First-principles data

Crystal  Space group  Case  Functional  Remark  Number of unpaired electrons in the +2 charge state  Number of unpaired electrons in the -1 charge state
bismuth gallium oxide (Bi25GaO39)  P1, No. 1  gallium-site magnesium (MgGa)  r2SCAN with HSE06 band edges  further charges may be stable  1  0.00